Simulation summary

Crystal	Symmetry	Case	Theory	600 K Seebeck coefficient when doped to 1e+18 carriers per cubic centimeter [μV/K]	600 K Seebeck coefficient when doped to 1e+19 carriers per cubic centimeter [μV/K]	600 K Seebeck coefficient when doped to 1e+20 carriers per cubic centimeter [μV/K]	600 K Seebeck coefficient when doped to 1e+21 carriers per cubic centimeter [μV/K]
pyrochlore terbium titanate	-	holes in the valence band	r²SCAN + SOC	780	582	384	188
pre-perovskite lead titanate	I4/m, No. 87	holes in the valence band	HSE06 + SOC	653	456	271	144